With r2SCAN+rVV10, we obtain for Pnnm Pd2B(101) on P63mc GaN(11-20) (remark: this method failed a lab check: work of separation) a work of separation of 1.80 J/m².